Computed values

When Mg<sub>2</sub>PdIn (space group No. 216) is calculated with r2SCAN, the density is 6.14 g/cm³, the energy above competing phases is 63 meV/atom, the cohesive energy is 2.88 eV/atom and the states at Fermi level is 0.23 per eV per atom.

We ran r²SCAN+rVV10 on Si–Y–O–N glass (27.3 at.% Si, 14.1 at.% Y, 24.6 at.% O and 34 at.% N) (remark: a learned potential made the glass) and found that its density is 3.791 g/cm³, its Young's modulus is 141.748 GPa, its mean coordination of the cations is 4.738, its mean bond length is 1.995 Å and its formation energy is -2.149 eV/atom.

We ran PBEsol on Ta2NbV2 (space group Amm2) and found that its density is 11.70 g/cm³, its mean distance to the nearest neighbour is 2.703 Å, its lattice constant a is 4.453 Å, its lattice constant b is 4.458 Å, its lattice constant c is 15.92 Å and its mean distance from Ta to its 8 nearest neighbours is 2.759 Å.

We ran r2SCAN on NiCuCl<sub>6</sub> (space group No. 148) and found that its density is 3.505 g/cm³, its mean distance to the nearest neighbour is 2.268 Å, its lattice constant a is 5.902 Å, its lattice constant c is 15.78 Å and its mean distance from the Cl site to its 2 nearest neighbours is 2.315 Å.

When Bi<sub>2</sub>Sn<sub>2</sub>S<sub>5</sub> (space group No. 164) is calculated with r²SCAN+rVV10, the density is 5.94 g/cm³, the energy above competing phases is 58 meV/atom and the cohesive energy is 3.47 eV/atom.

When Sn4Se2STe (space group Cmmm) is calculated with r2SCAN, the density is 5.950 g/cm³, the mean distance to the nearest neighbour is 2.972 Å, the lattice constant a is 8.535 Å, the lattice constant b is 12.09 Å, the lattice constant c is 4.285 Å and the mean distance from the Sn site to its 6 nearest neighbours is 3.026 Å.

We ran r2SCAN on Y4IrTe (space group Pnma) and found that its density is 7.01 g/cm³, its energy above competing phases is 21 meV/atom, its cohesive energy is 5.23 eV/atom and its states at Fermi level is 0.68 per eV per atom.

We ran PBEsol on LuFeSi (space group No. 63) and found that its density is 9.212 g/cm³, its mean distance to the nearest neighbour is 2.512 Å, its lattice constant a is 3.337 Å, its lattice constant b is 10.36 Å, its lattice constant c is 5.402 Å and its shortest distance from Fe to another atom is 2.354 Å.

We ran r2SCAN on Hf<sub>2</sub>NiGa<sub>3</sub> (space group No. 8) and found that its density is 10.73 g/cm³, its energy above competing phases is 27 meV/atom, its cohesive energy is 4.88 eV/atom and its states at Fermi level is 0.40 per eV per atom.

When ZrNbBe<sub>2</sub> (space group No. 38) is calculated with r2SCAN, the density is 5.68 g/cm³, the energy above competing phases is 113 meV/atom, the cohesive energy is 4.99 eV/atom and the states at Fermi level is 0.84 per eV per atom.

When Sr<sub>2</sub>ZnSbP (space group No. 36) is calculated with r2SCAN, the density is 4.47 g/cm³, the energy above competing phases is -6 meV/atom and the cohesive energy is 3.27 eV/atom.

We ran r²SCAN+rVV10 on Ti<sub>2</sub>PN (space group No. 57) and found that its density is 4.56 g/cm³, its energy above competing phases is 103 meV/atom, its cohesive energy is 6.12 eV/atom and its states at Fermi level is 0.54 per eV per atom.

We ran r2SCAN on LiHoCdP2 (space group P-3m1) and found that its density is 5.73 g/cm³, its energy above competing phases is 39 meV/atom and its states at Fermi level is 0.07 per eV per atom.

When InWO<sub>4</sub> (space group No. 31) is calculated with r2SCAN, the density is 5.88 g/cm³ and the cohesive energy is 5.66 eV/atom.

When TaW<sub>3</sub>N<sub>6</sub> (space group No. 193) is calculated with r2SCAN, the density is 12.14 g/cm³, the energy above competing phases is -30 meV/atom, the cohesive energy is 6.84 eV/atom and the states at Fermi level is 0.15 per eV per atom.

When HfNb<sub>2</sub>P (space group No. 63) is calculated with r2SCAN, the density is 9.43 g/cm³, the energy above competing phases is 3 meV/atom and the states at Fermi level is 0.40 per eV per atom.